Computed values

formula  space group  method  result
Sr2H2BrI  P4mm, #99  PBEsol+D3(BJ)  volume of the unit cell 129.5 Å³; number of atoms in the cell 6
Al4GaAsSb4  R3m, #160  HISS  volume of the unit cell (hexagonal axes) 830.3 Å³; number of formula units Z 3
Cd2P2O7·2H2O  P-1, #2  r²SCAN  volume of the unit cell 358.7 Å³; number of formula units Z 2
Cd4Sn4PNAs6  P1  GGA-PBEsol  volume of the unit cell (Z = 1) 411.1 Å³; volume per atom 25.70 Å³
RbPaS3  I4/mcm  r²SCAN  volume of the unit cell 579.6 Å³; number of formula units Z 4; volume per atom 28.98 Å³
AlIn4BN6  P3m1, #156  GGA-PBEsol  volume of the unit cell 156.5 Å³; number of formula units Z 1
Zn2K3F7  I4/mmm, #139  r2SCAN+rVV10  volume of the unit cell 340.3 Å³; number of atoms in the cell 24
CrMnTlI6  P-31c, #163  r2SCAN+U+rVV10  volume of the unit cell 634.1 Å³; number of formula units Z 2